First-principles data

compound; symmetry; method; nearest neighbours (Ir–As) [Å]; nearest neighbours (Ir–Pd) [Å]; nearest neighbours (La–Ir) [Å]
La2Ir4PdAs3; P-4m2; r2SCAN; 2.37; 2.57; 3.19